Calculated properties

We ran r2SCAN+U on cubic sodium tungsten bronze (WNaO₃) and found that its computed E_gap is 0.00 eV. When the Pbam Y₄C₅(110)/P4₂/mnm MgF₂(110) interface is calculated with r2SCAN+rVV10 (remark: this method failed a lab check: work of separation), the ideal work of separation is 1.15 J/m^2. We ran r2SCAN+U on barium calcium nickel fluoride (BaCaNiF₇) (P2₁/c) and found that its average partial charge on barium by Bader partitioning is 1.76 e, its average partial charge on calcium by Bader partitioning is 1.69 e, its average partial charge on nickel by Bader partitioning is 1.87 e and its average partial charge on fluorine by Bader partitioning is -0.76 e. We ran DFT-r2SCAN on LaRhZn3 (P21/m) and found that its DOS at the Fermi level is 0.47 per eV per atom. When the Co-Ga compound Co₆Ga₅ (C2/m) is calculated with DFT-r2SCAN, the plasma frequency is 3.42 eV, the RMS Fermi velocity is 4.37 ×10⁵ m/s, the ρλ is 22.7 ×10⁻¹⁶ Ω m², the minimum plasma frequency is 3.07 eV, the largest principal value of ωp is 3.64 eV and the ρ × λ (best axis) is 20.1 ×10⁻¹⁶ Ω m². When zirconium tantalum selenide (Zr₃TaSe₈) (R3̄m) is calculated with HSE06+D3(BJ), the computed E_gap is 0.00 eV. When the (100) facet of barium gallium antimonide (BaGa₂Sb₂) (Pnma) (terminated by Ga over Ba, from the bulk band edges) is calculated with DFT-HSE06, the surface ionization energy is 3.56 eV. When TiAl(101) on an YOF(0001) (rhombohedral oxyfluoride structure) substrate is calculated with r2SCAN+rVV10 with HSE06 band edges, the n-type Schottky barrier is 2.02 eV. When beta-LiSn (I41/amd) is calculated with DFT-r2SCAN, the modulus of elasticity in shear is 18.8 GPa, the Young's modulus is 48.7 GPa, the Poisson coefficient is 0.29, the density is 4.94 g/cm3, the bulk modulus of elasticity is 39.3 GPa and the elastic anisotropy (universal index) is 1.1. We ran MN15-L on δ′-dititanium nitride (+1% biaxial strain in the (001) plane) and found that its DOS near EF (about ±0.2 eV) is 0.387 states/eV per atom. When NiBiSbO₆ (P4₂nm) is calculated with r2SCAN+U (remark: may be too low, without LO-TO splitting), the max. phonon frequency is 743 cm-1. When beryllium iron germanide (Be₄FeGe) (F4̄3m) is calculated with DFT (LDA), the atomic volume is 8.5 A^3/atom. We ran r2SCAN+rVV10 on Tl₂Te (thallous telluride) (P3̄m1) and found that its density is 8.60 g/cm3, its E_compound − E_competing phases is 27 meV atom⁻¹ and its E_coh per atom is 2.72 eV per atom. In the lab, Tl2Te (C2/c) shows a cohesive energy of 2.22 eV per atom (heats of formation). When cesium mercury osmium fluoride (Cs₂HgOsF₆) (C2/m) is calculated with DFT-r2SCAN, the energy above the ground-state hull is 66 meV atom⁻¹, the E_coh per atom is 3.74 eV per atom, the density is 5.55 g/cm3 and the SOC-corrected formation energy is -2.220 eV per atom. We ran DFT-HSE06 on Ir₄S₃OCl₄ (P3m1) and found that its computed lowest direct band-gap energy E_dir is 2.492 eV. We ran DFT-r2SCAN on ordered GaP₀.₂₅As₀.₅Sb₀.₂₅ (P4̄m2) (remark: without LO-TO splitting) and found that its highest optical phonon frequency at Γ is 344 cm-1. We ran DFT (LDA) on a neutral missing arsenic atom (site 4 of 5) in As₅Te₇I (P1) (26-atom cell, from the pure elements) (remark: doubtful: it includes the strain energy of another functional's geometry) and found that its E_f is 1.92 eV. We ran r2SCAN+rVV10 on the I4/mmm Sr₂ZnN₂(001)/Pnma CaH₂(011) interface and found that its ideal work of separation is 0.892 J/m^2, its shortest distance across the interface is 2.33 Å and its interfacial dipole shift is -2.01 eV. When Cu₃Pb₃Sr₃O₈Cl (Pm) is calculated with DFT-HSE06, the computed minimum direct energy gap is 0.68 eV. We ran DFT-r2SCAN on Sc4Ag2In5 (P2/m) and found that its scandium 3d occupation number per atom is 1.8, its EF-referenced center of mass of the occupied Sc 3d partial DOS is -1.59 eV, its silver 4d occupation number per atom is 9.7, its EF-referenced center of mass of the occupied Ag 4d partial DOS is -5.43 eV, its indium 5s occupation number per atom is 1.2 and its EF-referenced center of mass of the occupied In 5s partial DOS is -5.72 eV. When SrZnSnSe4 (Ama2) is calculated with r2SCAN+rVV10, the compression modulus is 37 GPa. We ran vdW-DF-cx on Sn3PtS6Se2 (P3m1) (remark: doubtful: the gap is so narrow that the bands may be inverted) and found that its hole effective mass (harmonic mean over directions) is 1.599 m_e. When UGeCl₆ (R3̄) is calculated with r2SCAN+U, the electron effective mass for density of states calculations is 5.1 m_e, the effective DOS Nc (T = 300 K) is 2.9e+20 cm⁻³, the energy offset of the next same-spin conduction band is 0.01 eV, the separation between the spin-up and spin-down conduction band minima is 1.04 eV, the hole effective mass is 0.88 m_e and the hole DOS effective mass is 0.53 m_e. We ran r2SCAN with HSE06 band edges on an erbium substitutional on barium in BaZr(BO₃)₂ (barium zirconium borate) (R3̄) (in the growth that favours it most) and found that its defect formation energy at the valence band maximum (q = +1) is -1.83 eV, its defect formation energy at the valence band maximum (q = 0) is 2.91 eV and its defect formation energy at the valence band maximum (q = -1) is 8.36 eV. When Y3Zn (Immm) is calculated with DFT-r2SCAN, the formation energy from the elements is -0.16 eV per atom. We ran DFT-r2SCAN on zircon-type yttrium orthoarsenate (I4₁/amd) (at 300 K) and found that its cubic anharmonic force as a percentage of the harmonic force at classical thermal displacements is 14, its 4ph percentage of the scattering rate of heat-carrying modes is 6 and its percentage contribution of tunneling to thermal conductivity is 3. We ran DFT-r2SCAN on silver rhodium fluoride (Ag₂RhF₅) (Cmcm) and found that its silver 4d occupation number per atom is 9.9, its silver 4d band centre (filled states only, valence band top at zero) is -1.41 eV, its rhodium 4d occupation number per atom is 7.0, its rhodium 4d band centre (filled states only, valence band top at zero) is -2.01 eV, its fluorine 2p occupation number per atom is 5.6 and its fluorine 2p band centre (filled states only, valence band top at zero) is -4.66 eV. When a selenium-on-zinc antisite defect in zinc indium selenide (Zn₃In₂Se₆) (R3) is calculated with r2SCAN+rVV10 with HSE06 band edges (remark: further charges may be stable), the number of unpaired electrons per defect of charge +2 is 0.00, the number of unpaired electrons per defect of charge +1 is 1, the number of unpaired electrons per defect of charge 0 is 0.00 and the number of unpaired electrons per defect of charge -2 is 0.00. We ran r2SCAN with HSE06 band edges on an erbium substitutional on indium in In₂TiO₅ (indium titanate) (Pnma) (site 4c at 0.1 0.25 0.08, in the growth that favours it most) (remark: further charges may be stable) and found that its defect formation energy at the valence band maximum (q = 0) is 0.20 eV. When Ta₂O₅ (ditantalum pentoxide) (C2/m) is calculated with evGW@r2SCAN, the computed E_gap is 6.00 eV. In the lab, Ta2O5 (phase not stated) shows a band gap of 3.9 eV. We ran r2SCAN+rVV10 with HSE06 band edges on Al on Se's site in Al2Se3 (Cc) (site 4a at 0.15 0.25 0.89) (remark: further charges may be stable) and found that its luminescence band width at room temperature for capture of a hole by the defect with charge -1 is 0.37 eV. When cesium silver vanadium sulfide (Cs₂AgVS₄) (Fddd) (on the r2SCAN+rVV10 structure) is calculated with HSE06 with spin-orbit coupling, the computed E_gap is 2.41 eV.